1. Hf₂Pt₃ in I4/mmm: SCAN+rVV10 conventional cell volume (Z = 2) 169.3 Å³
2. CrCo₂B₄ in Immm: TM conventional cell volume (14 atoms) 104.7 Å³
3. Ga₂SiTe in I4̄2d: HSE06+D3 conventional cell volume (Z = 4) 398.4 Å³
4. rhombohedral Bi in R3̄m: MS2 conventional cell volume (hexagonal axes, 6 atoms) 204.3 Å³
5. TlLu(SO4)2 in R-3: r2SCAN+rVV10 conventional cell volume (hexagonal axes) 514.8 Å³, number of atoms in the cell 36
6. Ta₈Ru₃In in P4/mmm: BEEF-vdW conventional cell volume 211.7 Å³, number of formula units Z 1
7. CaLa2Au6 in P6/mmm: PBEsol conventional cell volume (9 atoms) 205.4 Å³, volume per atom 22.82 Å³
8. Mn2Fe5PtB4 in Pm: LDA conventional cell volume 105.3 Å³, number of atoms in the cell 12
9. K₂MnI₆ in Fm3̄m: PBEsol conventional cell volume 1318 Å³, number of formula units Z 4
10. La₃TaO₇ in C222₁: PBEsol conventional cell volume 655.2 Å³, number of formula units Z 4
11. CdOsF₆ in R3̄: PBEsol conventional cell volume (hexagonal axes) 348.0 Å³, number of atoms in the cell 24
12. Co3In2 in R-3m: PBE conventional cell volume (hexagonal axes, Z = 6) 465.1 Å³, volume per atom 15.50 Å³
13. PbRu2S6 in P-31m: HSE06 conventional cell volume 165.1 Å³, number of formula units Z 1
14. Tl₂Sb₂TeSe₃ in R3m: r2SCAN conventional cell volume (hexagonal axes) 735.8 Å³, number of formula units Z 3
15. RbTlZn₂Sb₂ in P3̄m1: MACE-MPA-0 (machine-learned potential) conventional cell volume (Z = 1) 196.2 Å³
16. LaTi₂O₆ in I4̄2m: LDA conventional cell volume 221.8 Å³, number of formula units Z 2, volume per atom 12.32 Å³
17. Sn₂P₂S₆ in R3̄: vdW-DF-cx conventional cell volume (hexagonal axes, 30 atoms) 711.0 Å³
18. MgHfF₆ in P312: r2SCAN0 conventional cell volume (8 atoms) 129.8 Å³, volume per atom 16.23 Å³
19. Y₄Te₃ in R3̄m: HSE06 conventional cell volume (hexagonal axes) 637.9 Å³, number of atoms in the cell 21
20. C10H8Cl2AgI2N2 in P-1: r2SCAN+D3(BJ)-ATM conventional cell volume (25 atoms) 345.1 Å³, volume per atom 13.81 Å³
21. Mg₃NiO₄ in Cmmm: HSE06 conventional cell volume 147.4 Å³, number of atoms in the cell 16
22. RuZrMo₄N₆ in P3m1: WC conventional cell volume 122.8 Å³, number of formula units Z 1, volume per atom 10.24 Å³
23. 2H-AuAlO2 in P63/mmc: MACE-MPA-0 (machine-learned potential) conventional cell volume 91.07 Å³, number of formula units Z 2
24. orthorhombic Ca₂Sn: r2SCAN conventional cell volume 382.8 Å³, number of formula units Z 4